Simulation summary

| compound | symmetry | system | theory | remark | result |
|---|---|---|---|---|---|
| Zn$_3$CdSe$_2$Te$_2$ | Pm, No. 6 | -3.6% biaxial strain parallel to (010), zero out-of-plane strain | PET-MAD-S 1.6 (machine-learned potential) | - | lowest optical phonon frequency at Γ (imaginary shown as negative) 35.96 cm^-1 |
| RuFe$_{15}$Nb$_8$ | R$\bar{3}$m, No. 166 | double counting: fixed, bands: pbesol, kelvin: 600 | PBEsol+DMFT at 600 K with a fixed double counting | - | smaller of the magnetic-ion shares of the valence and conduction band edge states in DMFT, taken as 0 when no gap exists or a wide band sets it 0.00 % |
| GaAlTe$_2$ | Cm, No. 8 | - | vdW-DF2 | doubtful: it includes the strain energy of another functional's geometry | E$_{form}$ -0.43 eV/atom |
| Pt$_4$AlTa | F$\bar{4}$3m, No. 216 | - | hybrid DFT (HSE06) | - | lowest optical phonon frequency at Γ (imaginary shown as negative) -110.8 cm^-1 |
| MoVGe$_4$ | C2/m, No. 12 | - | DFT (r2SCAN) | - | computed band-gap energy 0.00 eV |
| Ga$_8$Zn$_6$Mg | R$\bar{3}$, No. 148 | - | DFT (r2SCAN) | - | L* 94; a* -1; CIELAB b* (+ yellow, − blue) 1; C* (CIELAB color) 1 |
| CeNa$_2$SbS$_4$ | P2/m, No. 10 | - | DFT (r2SCAN) | - | antimony electric field gradient (V$_{zz}$) -1.28 ×10²¹ V/m²; η$_Q$(Sb) 0.86; absolute value of the nuclear quadrupole coupling constant of antimony 16.8 MHz; highest Sb NQR frequency 4.56 MHz |
| Sn$_4$Au$_3$NiLa$_2$ | P$\bar{4}$m2, No. 115 | - | DFT (r2SCAN) | - | absolute value of the nuclear quadrupole coupling constant of nickel 3.43 MHz; highest Ni NQR frequency 1.72 MHz |
| Li2Sn3(P2O7)2 | P-1 | - | DFT (r2SCAN) | - | distance to the convex hull 63 meV per atom; energy of cohesion 5.01 eV/atom; mass density 3.69 g/cm3; SOC-corrected formation energy -2.130 eV/atom |
| RuSrN$_3$ | P2/m, No. 10 | - | hybrid DFT (HSE06) | - | computed band-gap energy 0.00 eV |
| GaAu$_3$Ba$_4$ | Pmm2, No. 25 | - | DFT (r2SCAN) | - | DOS at E$_F$ 0.60 per eV per atom |
| AgCuSe | Cm | - | r²SCAN shifted to the HSE06 gap | - | refractive index n for 589 nm light polarised normal to (001) 3.71; RI at 589 nm (along b) 3.96; n (E ∥ a, λ = 589 nm) 4.47 |